Calculated properties

Mo3Nb2 (space group C2/m, monoclinic) by PBEsol -> density of states within about 0.2 eV of the Fermi level 0.572 states/eV per atom
TaNb2W2Mo (space group Amm2) by r²SCAN+SOC -> density of states within about 0.2 eV of the Fermi level 0.646 states/eV per atom